## hexagonal Na3P (space group P63/mmc)
r²SCAN results
unit cell volume: 184.6 Å³
number of formula units Z: 2

## EuPb3 (space group Pm-3m)
r²SCAN results
unit cell volume (4 atoms): 120.0 Å³
volume per atom: 30.00 Å³

## LaYCF (space group R3m)
GGA-PBEsol results
volume of the unit cell (hexagonal axes): 206.6 Å³
number of formula units Z: 3

## BaLaAgTe3 (space group Cmcm)
r²SCAN results
unit cell volume (24 atoms): 840.5 Å³

## MoPtSi (space group Cmmm)
SevenNet-l3i5 (machine-learned potential) results
remark: doubtful: it relaxed to a cell whose proportions differ from the given one's by over 8%
volume of the conventional unit cell (12 atoms): 175.8 Å³

## Mg3ZnSe4 (space group P3m1)
LDA results
cell volume: 195.7 Å³
number of formula units Z: 1

## LaRu2P2 (space group P21/m)
r²SCAN results
volume of the conventional unit cell: 192.4 Å³
number of formula units Z: 2
volume per atom: 19.24 Å³

## CeCoC2 (space group Cc)
GGA-PBEsol results
cell volume: 195.5 Å³
number of atoms in the cell: 16